Computed values

When Tl2SrPu3O12 [C2/m, No. 12] is calculated with r²SCAN, the unit cell volume (Z = 2) is 603.7 Å³.

We ran MACE-MPA-0 (machine-learned potential) on Ga3AsP2 [Imm2, No. 44] and found that its unit cell volume is 260.9 Å³ and its number of formula units Z is 2.

We ran r2SCAN+rVV10 on SbOCl [P21/c, No. 14] and found that its unit cell volume (Z = 12) is 784.8 Å³.

We ran r²SCAN on CdPt2Ga [Fmmm] and found that its unit cell volume is 254.2 Å³ and its number of formula units Z is 4.

We ran r²SCAN on Li13Pd3 [P4/mmm, No. 123] and found that its unit cell volume is 255.7 Å³ and its number of atoms in the cell is 16.

We ran PET-OMat-S (machine-learned potential) on Mg2YBiO6 [R3, No. 146] and found that its unit cell volume (hexagonal axes, Z = 3) is 379.4 Å³.

We ran LAK on Al3Ga2Sb3As2 [R3m] and found that its unit cell volume (hexagonal axes) is 835.5 Å³ and its number of atoms in the cell is 30.

When Cu2SnS3 [Cc] is calculated with B3LYP, the unit cell volume (24 atoms) is 516.2 Å³.

When Pb2SnBr6 [C2/m, No. 12] is calculated with rVV10, the unit cell volume is 631.4 Å³, the number of atoms in the cell is 18 and the volume per atom is 35.08 Å³.

When Pd2Al [Pnma, No. 62] is calculated with MS2, the unit cell volume is 170.0 Å³, the number of atoms in the cell is 12 and the volume per atom is 14.17 Å³.

We ran PBE+D3(BJ) on MoSSe [P3m1] and found that its unit cell volume is 221.4 Å³ and its number of formula units Z is 4.

When Sc4MgZnGa2 [P4/mmm] is calculated with r²SCAN, the unit cell volume is 155.1 Å³ and the number of formula units Z is 1.

We ran r²SCAN on C15 LaNi2 [Fd-3m] and found that its unit cell volume is 390.7 Å³, its number of atoms in the cell is 24 and its volume per atom is 16.28 Å³.

When LaYAl2O6 [R32] is calculated with WC, the unit cell volume (hexagonal axes) is 315.8 Å³ and the number of formula units Z is 3.

We ran PBE on Mg2SO4 [P2/c, No. 13] and found that its unit cell volume is 225.8 Å³ and its number of atoms in the cell is 14.

We ran PBEsol on rock-salt TiN [Fm-3m, No. 225] and found that its unit cell volume is 74.42 Å³ and its number of atoms in the cell is 8.

We ran r2SCAN+rVV10 on YZr2O5Cl [P21/c, No. 14] and found that its unit cell volume is 969.8 Å³, its number of formula units Z is 8 and its volume per atom is 13.47 Å³.

We ran RPBE on HfNbSi4 [F222, No. 22] and found that its unit cell volume (24 atoms) is 375.3 Å³.

We ran r²SCAN on MoGaO4 [I41md, No. 109] and found that its unit cell volume (24 atoms) is 254.5 Å³.

When MoIr [P4/mmm, No. 123] is calculated with PBEsol, the unit cell volume is 29.07 Å³ and the number of atoms in the cell is 2.

We ran rev-vdW-DF2 on SnPtSe4 [P2/m, No. 10] and found that its unit cell volume (Z = 1) is 139.8 Å³.

When Y3CoRu2 [P4/mmm, No. 123] is calculated with r²SCAN, the unit cell volume (Z = 1) is 117.1 Å³.

We ran PBEsol on SiGe [Cm, No. 8] and found that its unit cell volume is 257.3 Å³, its number of formula units Z is 6 and its volume per atom is 21.44 Å³.

We ran PBE on MnReNi4In2 [P4/mmm, No. 123] and found that its unit cell volume (8 atoms) is 113.0 Å³ and its volume per atom is 14.13 Å³.

We ran PET-OMAD-S (machine-learned potential) on NbZrN2 [P-6m2, No. 187] and found that its unit cell volume (4 atoms) is 44.18 Å³ and its volume per atom is 11.04 Å³.

When MgZn4S5 [R3m, No. 160] is calculated with PET-MAD-S 1.6 (machine-learned potential), the unit cell volume (hexagonal axes) is 604.9 Å³, the number of formula units Z is 3 and the volume per atom is 20.16 Å³.

When CuZn3Ga [Cmcm, No. 63] is calculated with r²SCAN, the unit cell volume is 286.4 Å³, the number of atoms in the cell is 20 and the volume per atom is 14.32 Å³.

When Na2Ni3O6 [C2/m, No. 12] is calculated with r2SCAN+U, the unit cell volume (Z = 2) is 227.9 Å³.

When PtAg [Fd-3m] is calculated with PBEsol, the unit cell volume (Z = 16) is 498.9 Å³.

When Hg2SeS [C2/m, No. 12] is calculated with HSE06, the unit cell volume is 415.7 Å³ and the number of formula units Z is 4.

We ran r²SCAN on GdAuAl4Ge2 [R-3m, No. 166] and found that its unit cell volume (hexagonal axes) is 478.3 Å³ and its number of formula units Z is 3.

When Ba3Ag2Al9 [Immm, No. 71] is calculated with r²SCAN, the unit cell volume is 659.4 Å³ and the number of atoms in the cell is 28.